Computed values

compound & space group & theory & surface energy per unit area [J m⁻²] \\
\hline
Nb₁₉Ge₅ (123̄2) surface & P3̄ & r2SCAN & 2.18 \\